First-principles data

PET-OMAD-S (machine-learned potential) run on Hf2TiMoC2N2 in C2 finished: conventional cell volume = 173.5 Å³, number of atoms in the cell = 16
DFT (LDA) run on TiS2 in P-3m1 finished: conventional cell volume = 51.84 Å³, number of formula units Z = 1
DFT-HSE06 run on Pr2Te4O11 in C2/c finished: conventional cell volume (Z = 4) = 1085 Å³
DFT-r2SCAN run on MnFe3Al in P21/c finished: conventional cell volume (20 atoms) = 251.8 Å³